Calculated properties

monoclinic Nb3 S1 Te1 (space group #11) / r²SCAN / C_abs/V of a small sphere in water (400–700 nm): 11 μm²/μm³ / C_abs/V of a small sphere in water (700–1350 nm): 4.1 μm²/μm³